Simulation summary

Calculations on Pb₂VO₈Se₂Cl [P2₁] with r2SCAN yield a calculated min. direct gap of 1.69 eV and a calculated E_g (with SOC) of 1.61 eV. Measurements on Pb2VO8Se2Cl (monoclinic) find a band gap of 2.41 eV.
With r²SCAN with HSE06 band edges, we obtain for a vacancy on the Ba sublattice in UBa₂Na₂O₂S₄ [P1̄] (defect formation energy minimized over growth conditions) (remark: further charges may be stable) a formation energy ΔE_f with the Fermi level at the center of the bandgap of 1.54 eV.
With r²SCAN+rVV10, we obtain for yellow-phase rubidium lead iodide (remark: without LO-TO splitting) a highest phonon wavenumber at q = 0 (without LO–TO splitting) of 123 cm⁻¹.
Calculations on the 189Os Mössbauer effect in OsLiRbCl₆ [P312] with r²SCAN+rVV10 yield an osmium isomer shift δ_IS (rel. to Ir-189 source) of 1.00 mm/s.